Computed values

Task: estimate the r2SCAN+U shifted to the HSE06 gap result for Ag2FeInO4 (P-3m1, No. 164).
Answer: refractive index extrapolated to infinite wavelength 2.31, high-frequency dielectric constant 5.36, refractive index n (λ = 589 nm) 2.47, long-wavelength Δn 0.110, optical birefringence at 589 nm 0.163 and lowest photon energy with direct absorption coefficient α_dir ≥ 1 μm⁻¹ 2.69 eV

Q: What does r2SCAN+rVV10 give for a self-trapped hole (STH) in BaGeSiS4 (P21/m, No. 11)?
A: The self-trapping energy is 0.30 eV, the energy level above the valence band maximum is 0.79 eV, the lattice distortion energy is 0.49 eV and the hopping energy barrier E_hop is 0.06 eV.